tetragonal Bi2OS2 (0 0 1) [P4/nmm], terminated by S over Bi, from the bulk band edges; r²SCAN+rVV10; surface electron affinity (EA) 4.22 eV
monoclinic Rb2Cr2O7 [C2/c], electron transport; HSE06 + SOC (remark: The electrons are so heavy that they may hop rather than move in bands, which the calculation assumes); thermoelectric power (TEP) at 600 K with doping of 1e+18 per cubic centimetre -828 μV/K; thermoelectric power (TEP) at 600 K with doping of 1e+19 per cubic centimetre -630 μV/K; thermoelectric power (TEP) at 600 K with doping of 1e+20 per cubic centimetre -431 μV/K; thermoelectric power (TEP) at 600 K with doping of 1e+21 per cubic centimetre -232 μV/K
monoclinic KYGeS4 [P21]; r²SCAN+rVV10; rms vibrational amplitude of potassium along a single axis at T = 298 K 0.164 Å; rms vibrational amplitude of yttrium along a single axis at T = 298 K 0.103 Å; rms vibrational amplitude of germanium along a single axis at T = 298 K 0.101 Å; rms vibrational amplitude of sulfur along a single axis at T = 298 K 0.115 Å
tetragonal RhPdAl2 [P4/mmm]; DFT (r2SCAN); 4d orbital population per Rh atom (occupied states) 8.5; centroid of the occupied Rh 4d PDOS (EF = 0) -3.27 eV; 4d orbital population per Pd atom (occupied states) 9.3; centroid of the occupied Pd 4d PDOS (EF = 0) -4.40 eV; 3p orbital population per Al atom (occupied states) 2.1; centroid of the occupied Al 3p PDOS (EF = 0) -4.62 eV
monoclinic La2N2S [C2/c], electron transport; r²SCAN + SOC (remark: The undoped crystal's own electrons and holes change the coefficient by 10 μV/K or more up to 10¹⁹ per cm³ at 900 K, and the second set's often at heavier doping and lower temperature too. Those values hang on the gap, and on giving electrons and holes the same relaxation time. r2SCAN usually makes a gap too narrow. HSE06 gives these bands a gap of 1.26 eV); thermoelectric power (TEP) at 900 K with doping of 1e+18 per cubic centimetre -105 μV/K; thermoelectric power (TEP) at 900 K with doping of 1e+19 per cubic centimetre -487 μV/K; thermoelectric power (TEP) at 900 K with doping of 1e+20 per cubic centimetre -356 μV/K; thermoelectric power (TEP) at 900 K with doping of 1e+21 per cubic centimetre -171 μV/K
monoclinic ScHf2 [C2/c]; DFT (r2SCAN); unscreened plasma energy of the conduction electrons 3.03 eV; smallest eigenvalue of the unscreened plasma frequency tensor 2.98 eV; lowest-energy plasmon 15.79 eV; solar absorptivity of the opaque material 44 %; visible transmittance T_vis at a film thickness of 10 nm 20 %; hyperbolic bandwidth 0.00 eV
orthorhombic Cs2Ni3Se4 [Fmmm]; r²SCAN+rVV10 (remark: without LO-TO splitting); highest optical phonon frequency at Γ 302 1/cm
tetragonal FeRh3Ga4 [P4/mmm]; DFT (r2SCAN); average Bader charge of Fe 0.05 e; average Bader charge of Rh -0.69 e; average Bader charge of Ga 0.50 e
15R-SiC [R3m], point defect B(C), 3a site at (0, 0, 0.05); r²SCAN with HSE06 band edges (remark: further charges may be stable); number of unpaired electrons in the 0 charge state 1; number of unpaired electrons in the -1 charge state 0.00
CuGaO2 [Pna21]; DFT (r2SCAN); vibrational free energy F_vib at T = 50 K 57 meV/atom; vibrational free energy F_vib at T = 100 K 53 meV/atom; vibrational free energy F_vib at T = 200 K 38 meV/atom; vibrational free energy F_vib at T = 298 K 15 meV/atom; vibrational free energy F_vib at T = 600 K -94 meV/atom; vibrational free energy F_vib at T = 1000 K -295 meV/atom
monoclinic La15GdO24 (0 0 1) [C2], terminated by LaO3 over 2 La and, on the other side, terminated by La4O6 over LaO3; DFT (r2SCAN); average surface energy 0.92 J m-2; filled surface-state level above Ev 0.29 eV; empty surface state depth below EC 0.40 eV; average tensile surface stress (τ11 + τ22)/2 0.2 N/m
orthorhombic BiNbO4(110) on top of orthorhombic AlTaO4(010); r²SCAN+rVV10 with HSE06 band edges; valence band offset of BiNbO4 with respect to AlTaO4 -0.13 eV; conduction band offset of BiNbO4 with respect to AlTaO4 -0.97 eV
MoPt2-type VPt2 [Immm]; r²SCANh (remark: in its own antiferromagnetic order); magnetic moment 0.00 μB per atom
rock-salt SrO, under +1.2% shear between [001] and [110]; DFT (r2SCAN); theoretical bandgap 3.74 eV; vs measured: unstrained SrO (Fm-3m): band gap 5.8 eV
trigonal CaIn2Se3 [P-3m1]; r²SCAN+rVV10; shear modulus μ 23 GPa; Young's modulus 60 GPa
Lu5C [R-3m]; PET-OMAD-S (machine-learned potential); bulk modulus 53 GPa
Al3BP2As2 [Pmm2]; PET-OMAD-S (machine-learned potential); elastic-constant Debye temperature TD 465.7 K
tetragonal Na2Ga7Ge [P-4m2]; DFT (r2SCAN); density ρ 5.05 g/cm^3; energy relative to the most stable decomposition products 30 meV/atom; cohesive energy 2.74 eV per atom; DOS at the Fermi level 0.21 per eV per atom
tetragonal MgHg2CdS4 [I-42m]; r²SCAN + SOC (remark: The undoped crystal's own electrons and holes change the coefficient by 10 μV/K or more up to 10¹⁸ per cm³ at 900 K, and the second set's often at heavier doping and lower temperature too. Those values hang on the gap, and on giving electrons and holes the same relaxation time. r2SCAN usually makes a gap too narrow. HSE06 gives these bands a gap of 1.74 eV); intrinsic electrical conductivity divided by the relaxation time at 600 K 8.2e-05 ×10¹⁸ per Ω m s; intrinsic electrical conductivity divided by the relaxation time at 900 K 0.0064 ×10¹⁸ per Ω m s
ferroelectric orthorhombic HfO2, Sc(Hf)–Si(Hf) center; hybrid DFT (HSE06); binding energy (Fermi level in the middle of the gap, energy cost of separating the pair) 0.16 eV; binding energy (Fermi level at the conduction band minimum, energy cost of separating the pair) -0.10 eV; binding energy (neutral pair from neutral constituents, energy cost of separating the pair) 0.64 eV
tetragonal Pr2Pt2In (1 0 0) [P4/mbm]; DFT (r2SCAN); γ_surf 1.11 J m-2
tetragonal Sc4Ge2O [I4/mmm]; DFT (r2SCAN); average Bader charge of Sc 1.51 e; average Bader charge of Ge -2.26 e; average Bader charge of O -1.52 e
orthorhombic SrCaZnAs2 [Cmc21]; HSE06 + SOC; intrinsic thermopower at 600 K -269 μV/K; intrinsic thermopower at 900 K -215 μV/K
tetragonal SrAlGeF [P4/nmm], electron transport; r²SCAN + SOC (remark: The undoped crystal's own electrons and holes change the coefficient by 10 μV/K or more up to 10²⁰ per cm³ at 300 K, up to 10²⁰ at 600 K and up to 10²⁰ at 900 K, and the second set's often at heavier doping and lower temperature too. Those values, of which some even have their sign reversed, hang on the overlap, and on giving electrons and holes the same relaxation time. r2SCAN can close a real gap. HSE06 gives these bands no gap); thermoelectric power (TEP) at 900 K with doping of 1e+18 per cubic centimetre 46 μV/K; thermoelectric power (TEP) at 900 K with doping of 1e+19 per cubic centimetre 43 μV/K; thermoelectric power (TEP) at 900 K with doping of 1e+20 per cubic centimetre 12 μV/K; thermoelectric power (TEP) at 900 K with doping of 1e+21 per cubic centimetre -67 μV/K